Simulation summary

| compound | space group | functional | L* | CIELAB a* | yellowness (b*) | CIE 1976 a,b chroma |
|---|---|---|---|---|---|---|
| Mg4Ag15Sn | P4/mmm | r2SCAN | 90 | 8 | 12 | 14 |